Simulation summary

Q: What does r2SCAN give for Gd2O5Ti [P2_1/c, No. 14]?
A: The bulk over shear modulus is 3.06, the longitudinal sound speed is 5.05 km/s, the transverse sound speed is 2.41 km/s, the mean sound speed is 2.71 km/s, the Debye temperature is 332 K and the minimum lattice thermal conductivity is 0.93 W/(m K).

Q: What does HSE06 give for Sr2Ag2SbP [P-6m2]?
A: The calculated least direct gap is 0.30 eV, the calculated band gap with spin-orbit coupling is 0.15 eV and the calculated least direct gap with spin-orbit coupling is 0.15 eV.

Q: What does r2SCAN give for Cs [Cmcm]?
A: The energy above hull is 0.0 meV/atom, the cohesive energy is 0.68 eV/atom and the density is 1.77 g/cm³.
When Cs (Im-3m) is measured, the density is 1.9 g/cm³. When Cs (phase not stated) is measured, the cohesive energy is 78.2 kJ/mol (298 K, enthalpy of atomization at 25 C).

Task: estimate the HSE06 result for monoclinic InO4V [C2/m, No. 12].
Answer: static dielectric constant 9.7

Q: What does r2SCAN give for Ba3O9Ru2Zr [P6_3/mmc, No. 194]?
A: The states at the Fermi level is 0.28 per eV per atom.

Task: estimate the r2SCAN+rVV10 result for claudetite II (As2O3).
Answer: mean phonon frequency (As) 229 cm-1 and mean phonon frequency (O) 438 cm-1

Task: estimate the r2SCAN+U result for Nd2Co(SO4)2(TeO3)2 [P-1] (at 300 K).
Answer: cubic forces at classical thermal displacements percent of harmonic 14

Task: estimate the r2SCAN + spin-orbit coupling result for electrons in AlCuSSe [Cc, No. 9].
Answer: Seebeck coefficient at 900 K (doping 1e+18 per cm³) -483 μV/K, Seebeck coefficient at 900 K (doping 1e+19 per cm³) -296 μV/K and Seebeck coefficient at 900 K (doping 1e+20 per cm³) -171 μV/K

Q: What does r2SCAN give for Ba2O6TeZn [Fm-3m, No. 225] (at 300 K)?
A: The frequency below which heat is carried in 100 nm grains (50%) is 90 cm-1 and the frequency below which heat is carried in 100 nm grains (90%) is 432 cm-1.

Task: estimate the r2SCAN+rVV10 result for Mg3In2F8 [C2/m].
Answer: layer thickness between outermost nuclei 5.10 Å, layer spacing in the crystal 6.82 Å and shortest contact between layers 3.46 Å

Task: estimate the r2SCAN + spin-orbit coupling result for electrons in Ba4HfTi3O12 [I4mm].
Answer: highest power factor over relaxation time (with a coefficient of at least 100 microvolt per K, 300 K) 8.4 ×10¹⁰ W/(m K² s)

Task: estimate the r2SCAN result for the BeSe2Zn(110) surface [Pna2_1, No. 33] (top layer ZnSe, then ZnSe, from the bulk band edges).
Answer: surface electron affinity 2.76 eV

Task: estimate the r2SCAN+rVV10 result for aluminum antimonide (110) with a copper(I) sulfide (100) overlayer.
Answer: work of separation 0.64 J/m², shortest distance across 2.23 Å and interface dipole 0.33 eV

Task: estimate the HSE06 result for Na2O7Te2 [Imma, No. 74].
Answer: calculated band gap 2.75 eV

Q: What does r2SCAN+SOC give for NaLiMnBr2Cl2 [Pm] (remark: doubtful)?
A: The hole mass (harmonic mean over directions) is 2.468 m_e.

Task: estimate the PET-MAD-S 1.6 (machine-learned potential) result for BaIn2Ga2 [I4/mmm] (+1.2% biaxial strain in the (110) plane).
Answer: lowest optical phonon at the zone centre (negative if imaginary) 60.17 cm⁻¹